DFT results

We ran r2SCAN+rVV10 on LuAuS2 in #194 and found that its splitting of the top two valence bands is 0.00 eV.